Computed values

Fm-3m SrF2(111) on Fm-3m TiN(100) / r2SCAN+rVV10 (remark: this method missed its lab check) / static permittivity of the film along the normal: 6.39
monoclinic ScAl3N4(010) on tetragonal TiAl(101) / r2SCAN+rVV10 (remark: this method missed its lab check) / static permittivity of the film along the normal: 9.18